r²SCAN+U gives monoclinic Ni6OF11 [Pm] an energy above the convex hull of 35 meV atom⁻¹ and a density of 4.81 g cm⁻³. DFT-r2SCAN gives K2H2P2O6·2H2O [P21/c] a C46 of -0.6 GPa. DFT-HSE06 predicts that tetragonal K2PdPuO6 [I4/mmm] has a calculated E_g (one spin channel) of 2.22 eV. r²SCAN+SOC predicts that BaZn2P2 [I4/mmm] (remark: The undoped crystal's own electrons and holes change the coefficient by 10 μV/K or more up to 10¹⁸ per cm³ at 300 K, up to 10¹⁹ at 600 K and up to 10²⁰ at 900 K, and the second set's often at heavier doping and lower temperature too. Those values, of which some even have their sign reversed, hang on the gap, and on giving electrons and holes the same relaxation time. r2SCAN usually makes a gap too narrow. HSE06 gives these bands a gap of 0.53 eV) has an a-axis Seebeck coefficient α_a (undoped, T = 300 K) of -249 μV/K, an a-axis Seebeck coefficient α_a (undoped, T = 600 K) of -166 μV/K, an a-axis Seebeck coefficient α_a (undoped, T = 900 K) of -116 μV/K, a thermoelectric power of the undoped crystal parallel to the c axis at room temperature of 325 μV/K, a thermoelectric power of the undoped crystal parallel to the c axis at 600 K of 218 μV/K and a thermoelectric power of the undoped crystal parallel to the c axis at 900 K of 169 μV/K. DFT-PBEsol predicts that tetragonal Na2TeCl4I2 [I4/m] (remark: doubtful) has a direction-averaged hole mass m_h (harmonic mean) of 0.121 m0. DFT-r2SCAN gives tetragonal CrMn2InN [P4/mmm] a ρλ product along the least favorable axis of 28.9 ×10⁻¹⁶ Ω m². DFT-r2SCAN gives orthorhombic LaMg4Ru [Pmma] a La 5d contribution to N(E_F) in states per eV per La atom of 0.97, a La 4f contribution to N(E_F) in states per eV per La atom of 0.11 and a Ru 4d contribution to N(E_F) in states per eV per Ru atom of 0.65. DFT-r2SCAN gives tetragonal Nb4NiSi [P4/mcc] a slope of ω(P) for the highest-energy phonon of 3.9 cm-1/GPa, a Grüneisen constant of the highest-frequency vibration of 1.75, a min. Grüneisen γ (modes ≥ 50 cm-1) of 0.8 and an incompressibility of 199 GPa. DFT-r2SCAN predicts that ZnMo2O7 [P21] has a conduction-band density-of-states effective mass of 11 m0, an effective conduction band density of states (300 K) of 8.7e+20 cm^-3, an energy separation between the two lowest conduction bands of 0.00 eV, a hole effective mass m_h* of 4.9 m0, a density of states effective mass of holes of 6.5 m0 and a 300 K effective density of valence-band states N_V of 4.1e+20 cm^-3. DFT-HSE06 gives a (001)-oriented film of NiCu (t ≈ 12 Å, outermost Cu atoms replaced with Ag) (remark: doubtful) a work function of 4.04 eV. DFT-r2SCAN gives cubic Ba2LuRuO6 [Fm-3m] (at T = 600 K) a median phonon MFP for thermal transport of 12 nm, a v_median of heat-carrying phonons of 2.8 km s⁻¹ and a median relaxation time τ of the heat carriers of 5.4 ps. HISS gives rhombohedral BaSiF6 (barium fluorosilicate) [R-3m] a lowest optical-branch frequency at the BZ center (negative for an imaginary mode) of 31.83 cm-1. r²SCAN+rVV10 predicts that tetragonal Be4As2S [P-4m2] has a formation energy of -0.45 eV atom⁻¹. r²SCAN+rVV10 gives Sr4SnS5 [I4] (at 300 K) a wavenumber below which vibrational modes carry 50% of the heat current of 37 cm-1 and a wavenumber below which vibrational modes carry 90% of the heat current of 133 cm-1. DFT-r2SCAN gives Sc3Zn3Al [Imm2] a cell volume per atom of 18.6 Å3/atom. the RPA on the volume (on r²SCAN's orbitals) predicts that orthorhombic Li2MgGeO4 (lithium magnesium germanate) [Pmn21] has an equilibrium volume V_0 within the random phase approximation (RPA) of 10.72 Å3/atom. HSE06+SOC gives electron carriers in monoclinic BiGaRh2S6 [P21/m] a largest ratio of power factor to scattering time at room temperature of 11 ×10¹⁰ W/(m K² s), a largest ratio of power factor to scattering time at 600 K of 18 ×10¹⁰ W/(m K² s) and a largest ratio of power factor to scattering time at 900 K of 21 ×10¹⁰ W/(m K² s). DFT-PBEsol gives tetragonal TiZr2 [I4/mmm] (remark: doubtful: it relaxed to a cell whose proportions differ from the given one's by over 8%) a formation energy of 0.06 eV atom⁻¹. DFT-PBEsol gives tetragonal MgTa2Sn [P4/mmm] a formation energy of 0.10 eV atom⁻¹. Meep, on r²SCAN predicts that cubic Sc2Ir [Fd-3m] has a wire-grid PER at 365 nm of 32.4 dB and a transmission of the wire grid at 365 nm of 65 %. DFT-r2SCAN predicts that Sr2Au6SiAs [Pmmn] has a main component V_zz of the EFG tensor at Sr of -2.49 ×10²¹ V/m², an EFG asymmetry parameter η at the Sr site of 0.67, a magnitude of C_Q(Sr) of 18.4 MHz, a highest Sr NQR frequency of 2.95 MHz and a main component V_zz of the EFG tensor at Si of 1.12 ×10²¹ V/m². an optimally tuned hybrid (PBE-based, with a spin-orbit correction) predicts that Na6CdCl8 [Fm-3m] has a calculated optimally tuned hybrid-functional separation between the lowest direct gap and the fundamental gap of 0.00 eV. WC predicts that cubic Ba3MgTe4 [Pm-3m] (remark: doubtful: the cell and its end members may not have kept one structure) has a mixing enthalpy with respect to Fm-3m BaTe and Fm-3m MgTe of 135.1 meV atom⁻¹. r²SCAN+rVV10 with HSE06 band edges predicts that R-3m Sb(0001) on P21/c TaON(100) (remark: this method failed a lab check: a barrier's change between two metals on one substrate) has an n-type barrier height of 0.305 eV and a p-type barrier height of 2.77 eV.